At the SevenNet-0 (machine-learned potential) level, trigonal PbSi5 (#156) (remark: doubtful: it relaxed to a cell whose proportions differ from the given one's by over 8%) shows a cell volume V of 141.4 Å³ and a number of atoms in the cell of 6.
At the HSE12s level, CaPdCu (Imma) shows a cell volume V (12 atoms) of 221.6 Å³.
At the PBEsol+D3(BJ) level, monoclinic CaClI (#12) shows a cell volume V of 373.5 Å³, a number of atoms in the cell of 12 and a volume per atom of 31.12 Å³.
At the optPBE-vdW level, Ni2Cu5 (R-3m) shows a cell volume V (hexagonal axes, Z = 3) of 247.3 Å³.
At the r2SCAN meta-GGA level, trigonal CdMgSSe (#156) shows a cell volume V of 309.5 Å³ and a number of formula units Z of 3.
At the r2SCAN+rVV10 level, tetragonal K2PdI2Br4 (#139) shows a cell volume V (Z = 2) of 585.9 Å³ and a volume per atom of 32.55 Å³.
According to r2SCAN meta-GGA, Pt2IrO4 (P42/mmc) has a cell volume V (Z = 2) of 174.4 Å³.
According to PET-MAD-S 1.6 (machine-learned potential), SrW2O6 (C2/m) has a cell volume V of 251.6 Å³, a number of formula units Z of 2 and a volume per atom of 13.98 Å³.
At the r2SCAN meta-GGA level, hexagonal Hf2Ta6N9 (#187) shows a cell volume V (Z = 1) of 198.6 Å³.
According to DFT (PBEsol), Nb5Au (P4/mmm) has a cell volume V (6 atoms) of 104.9 Å³.
At the DFT (PBE) level, bcc In shows a cell volume V of 55.61 Å³, a number of atoms in the cell of 2 and a volume per atom of 27.80 Å³.
At the r2SCAN meta-GGA level, Mg7Pd (C2/m) shows a cell volume V of 325.4 Å³ and a number of formula units Z of 2.
According to MACE-MPA-0 (machine-learned potential), hexagonal diamond Sn (P63/mmc) has a cell volume V (4 atoms) of 142.3 Å³.
According to r2SCAN meta-GGA, monoclinic TiSiO4 (#3) has a cell volume V (18 atoms) of 293.1 Å³ and a volume per atom of 16.28 Å³.
At the GFN1-xTB (tight binding) level, hexagonal NbWS4 (#187) shows a cell volume V (6 atoms) of 100.7 Å³.
At the DFT (PBEsol) level, tetragonal FePtNi2 (#123) shows a cell volume V of 47.83 Å³ and a number of atoms in the cell of 4.
At the r2SCAN meta-GGA level, orthorhombic TlVO3 (#57) shows a cell volume V (20 atoms) of 333.2 Å³.
According to r2SCAN+rVV10, monoclinic Bi3TeSe6 (#11) has a cell volume V (Z = 2) of 606.6 Å³.
According to Stillinger-Weber (force field), Cd5SeTe4 (I-4) has a cell volume V of 652.7 Å³ and a number of formula units Z of 2.
According to r2SCAN meta-GGA, cubic Cs3TeO4F (#215) has a cell volume V of 236.2 Å³ and a number of formula units Z of 1.
At the r2SCAN meta-GGA level, hexagonal Ag3InSn2 (#191) shows a cell volume V (6 atoms) of 142.5 Å³.
At the r2SCAN meta-GGA level, triclinic CaMgFeTe3 (#1) shows a cell volume V of 1768 Å³, a number of formula units Z of 10 and a volume per atom of 29.46 Å³.
At the TM level, TaGa2Al (I4/mmm) shows a cell volume V of 122.3 Å³ and a number of formula units Z of 2.
At the r2SCAN+D3(BJ) level, W2TiS5Te (Cm) shows a cell volume V of 356.9 Å³ and a number of formula units Z of 2.
At the rigid-ion Morse (force field) level, orthorhombic SiO2 (#19) shows a cell volume V of 318.7 Å³, a number of formula units Z of 8 and a volume per atom of 13.28 Å³.
At the DFT (PBEsol) level, orthorhombic Zr4PbGe (#74) shows a cell volume V (24 atoms) of 511.1 Å³.
According to AM05, cubic K2TeI6 (#225) has a cell volume V (Z = 4) of 1588 Å³.
At the PET-MAD-S 1.6 (machine-learned potential) level, triclinic Ra3Sr3S2O4 (#2) shows a cell volume V (Z = 1) of 313.6 Å³.
At the r2SCAN+rVV10 level, Ti2CF2 MXene shows a cell volume V of 55.50 Å³ and a number of atoms in the cell of 5.
At the r2SCAN+U level, monoclinic MgNiO3 (#12) shows a cell volume V (20 atoms) of 192.0 Å³.
At the r2SCAN+U level, monoclinic CaFeO2 (#12) shows a cell volume V of 94.96 Å³ and a number of formula units Z of 2.
According to r2SCAN+rVV10, triclinic InAlHfO5 (#2) has a cell volume V (Z = 4) of 396.2 Å³ and a volume per atom of 12.38 Å³.